Al4 As1 Ga1 P4 (R3m) was studied in PET-OMAD-S (machine-learned potential), where its conventional cell volume (hexagonal axes, 30 atoms) equals 625.9 Å³.
Within DFT (PBEsol), CsCl-type YRh is found to have a conventional cell volume of 38.73 Å³, a number of atoms in the cell of 2 and a volume per atom of 19.37 Å³.
Within GAM, Bi1 Br1 Ca3 Cl2 (P4/mmm) is found to have a conventional cell volume of 234.5 Å³ and a number of atoms in the cell of 7.
Within MACE-MPA-0 (machine-learned potential), Cu1 Mg1 Pd2 (Fm-3m) is found to have a conventional cell volume (16 atoms) of 235.6 Å³ and a volume per atom of 14.73 Å³.
1T-PtSe2 (P-3m1) was studied in r2SCAN+D3(BJ)-ATM (remark: doubtful: it relaxed to a cell whose proportions differ from the given one's by over 8%), where its conventional cell volume equals 64.50 Å³ and its number of atoms in the cell equals 3.
Within DFT (PBEsol), Co5 Ni4 Ti1 (P4/mmm) is found to have a conventional cell volume of 109.2 Å³ and a number of formula units Z of 1.
Within PET-OMAD-S (machine-learned potential), Au6 Sb3 Se2 Te1 (Cm) is found to have a conventional cell volume (Z = 2) of 529.3 Å³ and a volume per atom of 22.05 Å³.
ScPd2Si2 (I4/mmm) was studied in vdW-DF-C09, where its conventional cell volume equals 158.4 Å³, its number of formula units Z equals 2 and its volume per atom equals 15.84 Å³.
Au3 Mo2 Ni3 (Pmmn) was studied in MACE-MPA-0 (machine-learned potential), where its conventional cell volume (Z = 2) equals 236.4 Å³.
Fr2TeCl6 (Fm-3m) was studied in DFT (r2SCAN), where its conventional cell volume equals 1219 Å³ and its number of atoms in the cell equals 36.
Within DFT (PBEsol), As1 Ca3 Cl3 (Pm-3m) is found to have a conventional cell volume of 184.4 Å³ and a number of formula units Z of 1.
Within DFT (PBEsol), Ba3GaAlSn2 (Imm2) is found to have a conventional cell volume (14 atoms) of 476.2 Å³.
Within DFT (r2SCAN), Co1 Ge1 Ni2 (F-43m) is found to have a conventional cell volume (16 atoms) of 175.5 Å³.
Hf1 V1 (Pm-3m) was studied in DFT (PBEsol), where its conventional cell volume equals 34.76 Å³, its number of formula units Z equals 1 and its volume per atom equals 17.38 Å³.
Within DFT (PBEsol), Al2 N5 Sc2 Y1 (C2/m) is found to have a conventional cell volume of 217.5 Å³, a number of atoms in the cell of 20 and a volume per atom of 10.87 Å³.
Bi2 O8 Sb1 V1 (I-4) was studied in MACE-MPA-0+D3(BJ) (machine-learned potential), where its conventional cell volume (Z = 2) equals 320.8 Å³ and its volume per atom equals 13.37 Å³.
HfFe2Sn (Fm-3m) was studied in DFT (PBEsol), where its conventional cell volume (Z = 4) equals 230.2 Å³.
Within DFT (PBEsol), Cd1 Mg1 S1 Se1 (R3m) is found to have a conventional cell volume (hexagonal axes) of 607.6 Å³ and a number of atoms in the cell of 24.
Ba2GeO4 (P21/c) was studied in DFT (r2SCAN), where its conventional cell volume (Z = 8) equals 1104 Å³.
Ba2GdSbO6 (Fm-3m) was studied in OFR2, where its conventional cell volume (40 atoms) equals 606.3 Å³.
Hf6 N4 S4 Sr1 (P2/m) was studied in DFT (r2SCAN), where its conventional cell volume (15 atoms) equals 244.5 Å³.
Ru2 Ta1 V1 (P4/mmm) was studied in PET-OMat-S (machine-learned potential), where its conventional cell volume equals 59.19 Å³, its number of atoms in the cell equals 4 and its volume per atom equals 14.80 Å³.
Within PET-OMAD-S+D3(BJ) (machine-learned potential), As2 Sb2 Se3 Te3 (Pm) is found to have a conventional cell volume of 511.8 Å³ and a number of formula units Z of 2.
Within DFT (PBEsol), ordered WSi0.5Ge0.5 (Cmmm) is found to have a conventional cell volume (8 atoms) of 118.4 Å³.
Within DFT (r2SCAN), Al3 Pt1 (P63/mmc) is found to have a conventional cell volume (Z = 2) of 126.1 Å³ and a volume per atom of 15.76 Å³.
Mg1 O4 Sn1 Zr1 (P-1) was studied in r2SCAN+rVV10, where its conventional cell volume equals 640.1 Å³ and its number of formula units Z equals 6.
Within GFN1-xTB (tight binding), As2 In3 P1 (Cm) is found to have a conventional cell volume of 330.5 Å³ and a number of formula units Z of 2.
Within DFT (r2SCAN), Cd6 S5 Se1 (C222) is found to have a conventional cell volume of 622.3 Å³ and a number of formula units Z of 2.
Within PBE+D3, cochromite (CoCr2O4) (remark: D3 may have made this false) is found to have a conventional cell volume of 570.1 Å³ and a number of atoms in the cell of 56.
Nb2 Pt1 S2 Se4 (C2/m) was studied in r2SCAN+rVV10, where its conventional cell volume (Z = 2) equals 380.9 Å³.
Ca4PtO6 (R-3c) was studied in SevenNet-l3i5 (machine-learned potential), where its conventional cell volume (hexagonal axes) equals 872.7 Å³ and its number of atoms in the cell equals 66.
Au1 Be6 S14 Tl1 Zn6 (R3) was studied in r2SCANh, where its conventional cell volume (hexagonal axes) equals 1505 Å³ and its number of formula units Z equals 3.